PET-MAD-S 1.6 (machine-learned potential) predicts that monoclinic In2Al2N3As (space group Pm, No. 6) ((001) plane strained biaxially by -2%) has a frequency of the lowest Γ-point optical mode (negative values denote imaginary frequencies) of 65.21 1/cm.

r2SCAN meta-GGA predicts that NbNiCuAl (space group F-43m) (on the lattice of ZrNiCuAl) (remark: doubtful: differences from other cells or methods may come from unequal k-meshes, smearings or other settings) has a frequency of the lowest Γ-point optical mode (negative values denote imaginary frequencies) of 112.7 1/cm.

DFT (PBEsol) gives tetragonal Fe5Pt4Co (space group P4/mmm, No. 123) a frequency of the lowest Γ-point optical mode (negative values denote imaginary frequencies) of 48.02 1/cm.

r2SCAN meta-GGA predicts that monoclinic Sc6AlGaSi4 (space group C2/m, No. 12) ((001) plane strained biaxially by +1.6%) has a frequency of the lowest Γ-point optical mode (negative values denote imaginary frequencies) of 81.12 1/cm.

PET-OMat-S (machine-learned potential) predicts that hexagonal La3PdAl3Si2 (space group P-62m, No. 189) has a frequency of the lowest Γ-point optical mode (negative values denote imaginary frequencies) of 80.35 1/cm.

SevenNet-0 (machine-learned potential) gives Sn2Ge9Pb (space group P3m1) a frequency of the lowest Γ-point optical mode (negative values denote imaginary frequencies) of 19.10 1/cm.

HSE06 hybrid DFT predicts that L12 Ni3In has a frequency of the lowest Γ-point optical mode (negative values denote imaginary frequencies) of 147.3 1/cm.

DFT (PBEsol) gives rhombohedral Ba2GaAl (space group R3m, No. 160) ((0001) plane strained biaxially by +3%) a frequency of the lowest Γ-point optical mode (negative values denote imaginary frequencies) of 48.18 1/cm.

MEAM (force field) gives tetragonal Fe3CoMn2 (space group P4/mmm, No. 123) (pressure: 2.5 GPa) a frequency of the lowest Γ-point optical mode (negative values denote imaginary frequencies) of 76.12 1/cm.

PET-OMat-S (machine-learned potential) gives FeNi5Au2N2 (space group I4/mmm) a frequency of the lowest Γ-point optical mode (negative values denote imaginary frequencies) of 49.86 1/cm.

PET-OMAD-S (machine-learned potential) predicts that tetragonal YAgIn5 (space group P4/mmm, No. 123) has a frequency of the lowest Γ-point optical mode (negative values denote imaginary frequencies) of 52.75 1/cm.

HSE06 hybrid DFT predicts that cubic MgTiAuZn (space group F-43m, No. 216) (keeping the MgZrAuZn lattice) has a frequency of the lowest Γ-point optical mode (negative values denote imaginary frequencies) of 75.25 1/cm.